DFT results

Q: What does PBE+D3(BJ) give for a 2D sheet of monoclinic HfSn₂S₅Se (Cm, #8) (1L nanosheet)?
A: The energy of cleavage is 0.3 J m⁻².

Task: estimate the rev-vdW-DF2 result for a sheet of rhombohedral graphite (C) (R-3m) (3 layers).
Answer: energy of cleavage 0.4 J m⁻²

Task: estimate the rev-vdW-DF2 result for a 2D sheet of monoclinic W₂Mo₂S₅Se₃ (Cm, #8) (2-layer stack).
Answer: energy of cleavage 0.4 J m⁻²

Q: What does PBE+D3(BJ) give for a sheet of GeScSbSe4 (R3m) (1 layer)?
A: The energy of cleavage is 0.4 J m⁻².

Task: estimate the LDA result for a 2D sheet of orthorhombic GeAsSe (Pnna, #52) (2-layer stack).
Answer: energy of cleavage 0.3 J m⁻²

Q: What does r2SCAN+D3(BJ) give for a sheet of CdCl2 (P-4m2) (2 layers) (remark: doubtful: the cell may not be fully relaxed)?
A: The energy of cleavage is 0.2 J m⁻².

Task: estimate the rev-vdW-DF2 result for a sheet of HfPtS4 (P2/m) (1 layer) (remark: doubtful: the cell's symmetry or starting geometry may have kept it from a lower structure).
Answer: energy of cleavage 0.3 J m⁻²

Q: What does LDA give for a 2D sheet of CdI2-type hafnium(IV) sulfide (2-layer stack)?
A: The energy of cleavage is 0.2 J m⁻².

Task: estimate the PBE+D3(BJ) result for a 2D sheet of monoclinic TiSn₂S₆ (C2/m, #12) (1L nanosheet).
Answer: energy of cleavage 0.4 J m⁻²

Q: What does PBE+D3(BJ) give for a sheet of WMo3SeTe7 (Pm) (1 layer)?
A: The energy of cleavage is 0.6 J m⁻².

Task: estimate the PET-MAD-S 1.6+D3(BJ) (machine-learned potential) result for a 2D sheet of monoclinic BiSbSeTe₂ (C2/m, #12) (2-layer stack).
Answer: energy of cleavage 0.4 J m⁻²

Q: What does PBE+D3(BJ) give for a sheet of Ga2TeSe (R3m) (1 layer)?
A: The energy of cleavage is 0.3 J m⁻².

Task: estimate the rev-vdW-DF2 result for a 2D sheet of monoclinic Ge₂Bi₃SbTe₈ (Pm, #6) (2-layer stack).
Answer: energy of cleavage 0.3 J m⁻²

Task: estimate the vdW-DF-C09 result for a 2D sheet of α-tin(II) oxide (4-layer stack).
Answer: energy of cleavage 0.6 J m⁻²

Task: estimate the PET-OMAD-S+D3(BJ) (machine-learned potential) result for a sheet of GaS (R-3m) (3 layers).
Answer: energy of cleavage 0.5 J m⁻²

Task: estimate the PBE+D3(BJ) result for a sheet of Hf2Zr2Se5Te3 (Pm) (2 layers).
Answer: energy of cleavage 0.5 J m⁻²